{"formula": "PtGa₂Al", "sg": "Cmcm, #63", "xc": "r2SCAN", "absorptive part of the interband relative permittivity at 0.5 eV": 27, "absorptive part of the interband relative permittivity at 0.75 eV": 28, "absorptive part of the interband relative permittivity at 1 eV": 28, "absorptive part of the interband relative permittivity at 1.25 eV": 23, "absorptive part of the interband relative permittivity at 1.5 eV": 24, "absorptive part of the interband relative permittivity at 2 eV": 28}
{"formula": "Mg₈Pt₂Au", "sg": "C2/m, #12", "xc": "r2SCAN", "absorptive part of the interband relative permittivity at 3 eV": 5.4, "absorptive part of the interband relative permittivity at 5 eV": 2.9}